Calculated properties

* Ba3Gd4O9 (space group R3): r2SCAN (remark: has imaginary modes) most negative phonon frequency -12 cm-1, frequency of the highest phonon mode 644 cm-1
* Bi<sub>4</sub>GeSe<sub>7</sub> (space group P-3m1, #164): r2SCAN+rVV10 (remark: has imaginary modes) most negative phonon frequency -23 cm-1, frequency of the highest phonon mode 186 cm-1
* Li2NbF6 (space group P-31m): r2SCAN (remark: has imaginary modes) most negative phonon frequency -111 cm-1, frequency of the highest phonon mode 649 cm-1
* CaCuF<sub>6</sub> (space group P-1, #2): r2SCAN (remark: has imaginary modes) most negative phonon frequency -39 cm-1, frequency of the highest phonon mode 688 cm-1, highest LO phonon frequency at Γ 681 cm-1
* HoAl<sub>3</sub>C<sub>3</sub> (space group P6<sub>3</sub>/mmc, #194): r2SCAN (remark: has imaginary modes) most negative phonon frequency -99 cm-1
* Ba<sub>5</sub>Gd<sub>8</sub>Co<sub>4</sub>O<sub>21</sub> (space group I4/m, #87): r2SCAN+U (remark: has imaginary modes) most negative phonon frequency -95 cm-1, frequency of the highest phonon mode 599 cm-1, highest LO phonon frequency at Γ 588 cm-1
* TeSe<sub>2</sub> (space group R-3m, #166): r2SCAN+rVV10 (remark: has imaginary modes) most negative phonon frequency -15 cm-1, frequency of the highest phonon mode 228 cm-1
* BaAlF<sub>6</sub> (space group Fm-3m, #225): r2SCAN (remark: has imaginary modes) most negative phonon frequency -22 cm-1